DFT results

Nb4As3 in Cmcm by r²SCAN => volume of the conventional unit cell (Z = 8) 980.6 Å³
FeAlGe$_2$ in Cmmm by r²SCAN => volume of the conventional unit cell (8 atoms) 125.5 Å³
AgBrCl in P2/m by HSE06+D3(BJ) => volume of the conventional unit cell (6 atoms) 151.3 Å³
LaAlGe$_2$ in P$\bar{3}$m1 by HSE => volume of the conventional unit cell (8 atoms) 183.7 Å³
K$_2$Na$_2$SSe in P4mm by MS2 => volume of the conventional unit cell (6 atoms) 162.8 Å³
rhombohedral HoOF by r2SCAN+rVV10 => volume of the conventional unit cell (hexagonal axes) 227.3 Å³, number of formula units Z 6
Mn3FeGe2F12 in C2 by GGA-PBEsol => volume of the conventional unit cell (Z = 2) 494.4 Å³
LaYBi in P4/nmm by SevenNet-l3i5 (machine-learned potential) => volume of the conventional unit cell 195.1 Å³, number of atoms in the cell 6
rock-salt YSb in Fm-3m by GGA-PBEsol => volume of the conventional unit cell (Z = 4) 228.6 Å³
Mg$_2$Pd$_3$Pb in C2/m by r²SCAN => volume of the conventional unit cell (12 atoms) 204.8 Å³, volume per atom 17.06 Å³
MgP2O6 in P-31m by GGA-PBEsol => volume of the conventional unit cell (9 atoms) 78.32 Å³
V5Cr in Cmmm by GGA-PBEsol => volume of the conventional unit cell (Z = 2) 151.2 Å³
LaScO3 in P3m1 by MACE-MPA-0 (machine-learned potential) => volume of the conventional unit cell (Z = 1) 71.29 Å³, volume per atom 14.26 Å³
ScTiRh in P4/nmm by GGA-PBEsol => volume of the conventional unit cell (Z = 2) 103.4 Å³, volume per atom 17.23 Å³
Ba2CuMoO6 in I4/mmm by r2SCAN+U => volume of the conventional unit cell 267.8 Å³, number of atoms in the cell 20
CoTiO$_2$(OH)$_3$ in P1 by r2SCAN+rVV10 => volume of the conventional unit cell 169.2 Å³, number of atoms in the cell 20
Au$_3$Sn$_2$In in P$\bar{6}$m2 by r²SCAN => volume of the conventional unit cell (6 atoms) 138.5 Å³
CaSnN2 in R-3m by r2SCAN+rVV10 => volume of the conventional unit cell (hexagonal axes, 12 atoms) 155.5 Å³, volume per atom 12.96 Å³
TlLuSe$_2$ in P6$_3$/mmc by r²SCAN => volume of the conventional unit cell 226.3 Å³, number of formula units Z 2
TiIrRhIn in I-4m2 by vdW-DF3-opt2 => volume of the conventional unit cell 125.0 Å³, number of atoms in the cell 8
Ca2MgZn in Fm-3m by r²SCAN => volume of the conventional unit cell 441.6 Å³, number of formula units Z 4
YCl$_3$ in C2/m by GGA-PBEsol => volume of the conventional unit cell 520.0 Å³, number of formula units Z 4
TiW$_2$Si$_3$O$_{14}$ in C2 by r²SCAN => volume of the conventional unit cell 1246 Å³, number of formula units Z 4, volume per atom 15.58 Å³
RhNi$_2$Ag$_3$ in P4/mmm by r2SCAN+rVV10 => volume of the conventional unit cell (Z = 1) 84.96 Å³